Calculated properties

Compound & Symmetry & Method & Remark & Result \\
\hline
rhombohedral NaNbO3 & R3c & r²SCANh & - & M_tot 0.00 μB per formula unit \\
LaCo2Ga & R-3m & HSE06 & other calculations of this phase find no net moment & magnetic moment per formula unit 3.67 μB \\
Ca3Ni4Ga4 & I-43m & r2SCAN & - & total spin moment per formula unit 0.00 μB \\
Hf2Fe3Ge & P63/mmc & r2SCAN & - & total spin moment 4.57 μB/formula unit \\
Co2Be9Si & P-4m2 & r2SCAN & - & net magnetic moment per f.u. 0.00 μ_B \\
TiVN2 & C2/c & r2SCAN & - & magnetic moment per formula unit 0.00 μB \\
IrNi2 & I4/mcm & PBE & another spin order may be lower & magnetic moment 0.96 μB per formula unit \\
KLa3TeSe2 & P4/nmm & r²SCAN+rVV10 & - & magnetic moment per formula unit 0.00 μB \\
La2MgSb2 & I4/mmm & r2SCAN & - & total magnetic moment 0.00 μB/formula unit \\
LaHf2F11 & Ibam & r²SCAN+rVV10 & - & magnetic moment 0.00 μB per formula unit \\
CaPd3In2 & P6mm & r2SCAN & - & magnetic moment 0.00 μB/formula unit \\
GeSiTe3 & P-1 & r²SCAN+rVV10 & - & net magnetic moment 0.00 μB/formula unit \\